{"compound": "RhLa2CaSr", "space_group": "P4/mmm", "method": "r2SCAN", "E_hull [meV/atom]": 50, "cohesive energy of the solid [eV/atom]": 3.76, "N(E_F) [per eV per atom]": 0.76, "γ_band [mJ/(mol K²)]": 9.00, "volumetric mass density [g/cm3]": 4.45}